Calculated properties

formula; space group; functional; total magnetic moment [μB/formula unit]
Ba₃CaP₂Br₂; Cm; r2SCAN meta-GGA; 0.00
Mo₂AlSi₃; P3₁12; r2SCAN meta-GGA; 0.00